{"formula": "PdAl", "sg": "R-3", "case": "(52-70) surface", "xc": "r²SCAN+rVV10", "work function [eV]": 4.8}
{"formula": "B4C", "sg": "P1", "case": "(001) surface, ending in B3C over 2 B, 2 B, C, C and B", "xc": "DFT-r2SCAN", "work function [eV]": 5.8}
{"formula": "tetragonal La2 Sb1(101) surface", "sg": "P4/nmm", "case": "8.2 Å thick", "xc": "rev-vdW-DF2", "work function [eV]": 2.7}
{"formula": "tetragonal Fe9 Sn1(100) surface", "sg": "P4/m", "xc": "DFT-r2SCAN", "work function [eV]": 4.5}
{"formula": "tetragonal Ta5 W2(110) surface", "sg": "I4/mmm", "xc": "DFT-r2SCAN", "work function [eV]": 4.8}
{"formula": "rhombohedral Mo3 Ta4(11-20) surface", "sg": "R3m", "case": "9.1 Å thick", "xc": "DFT-r2SCAN", "work function [eV]": 4.7}
{"formula": "monoclinic Ca1 Ir2 O9 Sr3(001) surface", "sg": "P21/c", "case": "outermost layer O, subsurface O and Sr2Ca2", "xc": "DFT-r2SCAN", "work function [eV]": 2.8}
{"formula": "BaSrRhGe", "sg": "R3m", "case": "(11-20) surface, 8.6 Å film", "xc": "r²SCAN+SOC", "work function [eV]": 2.7}
{"formula": "InAlSe2", "sg": "I4/mcm", "case": "(100) surface, 12.2 Å film", "xc": "DFT-r2SCAN", "work function [eV]": 5.3}
{"formula": "tetragonal N3 Y2 Zr1(110) surface", "sg": "I4/mmm", "xc": "DFT-r2SCAN", "work function [eV]": 1.7}
{"formula": "tetragonal Au5 Ta1(110) surface", "sg": "P4/mmm", "case": "6.2 Å thick", "xc": "DFT-r2SCAN", "work function [eV]": 4.7}
{"formula": "tetragonal Ir1 O6 V2(110) surface", "sg": "P42/mnm", "xc": "DFT-r2SCAN", "work function [eV]": 6.0}
{"formula": "hexagonal Al1 C2 Ta2 Ti1(0001) surface", "sg": "P63/mmc", "case": "outermost layer Al, subsurface Ta", "xc": "DFT-r2SCAN", "work function [eV]": 4.2}
{"formula": "tetragonal Fe2 Nd1 Si2(103) surface", "sg": "I4/mmm", "case": "outermost layer Fe, subsurface Si", "xc": "DFT-r2SCAN", "work function [eV]": 3.7}
{"formula": "Cr2RhN", "sg": "R3m", "case": "(11-20) surface, 6.7 Å film", "xc": "r²SCAN+rVV10", "work function [eV]": 4.1}
{"formula": "orthorhombic Au1 Pd1 V1(110) surface", "sg": "Imm2", "xc": "DFT-r2SCAN", "work function [eV]": 4.5}
{"formula": "monoclinic N1 Sr1(010) surface", "sg": "C2/m", "case": "9.3 Å thick", "xc": "DFT-r2SCAN", "work function [eV]": 2.0}
{"formula": "Cu9SbAs2S12", "sg": "I-42m", "case": "(106) surface", "xc": "DFT-r2SCAN", "work function [eV]": 5.5}
{"formula": "orthorhombic Nd2 Sn1 Zn5(010) surface", "sg": "Cmcm", "case": "outermost layer half a plane of Sn, subsurface Zn", "xc": "DFT-r2SCAN", "work function [eV]": 4.4}
{"formula": "WNi6Ga", "sg": "P4/mmm", "case": "(101) surface, ending in NiGa over 2 Ni", "xc": "DFT-r2SCAN", "work function [eV]": 4.4}
{"formula": "tetragonal Cu1 In1 Ni2(110) surface", "sg": "I4/mmm", "case": "spin-paired calculation", "xc": "DFT-r2SCAN", "work function [eV]": 4.0}
{"formula": "triclinic S8 V7(110) surface", "sg": "P-1", "case": "outermost layer half a plane of V, subsurface 2 S, V, VS2 and 2 V", "xc": "DFT-r2SCAN", "work function [eV]": 4.1}
{"formula": "Bi3OTe3", "sg": "P63/m", "case": "(10-12) surface", "xc": "r²SCAN+rVV10", "work function [eV]": 4.2}
{"formula": "L12 Ni3In(110) surface", "case": "outermost layer NiIn, subsurface 2 Ni", "xc": "DFT-r2SCAN", "work function [eV]": 4.2}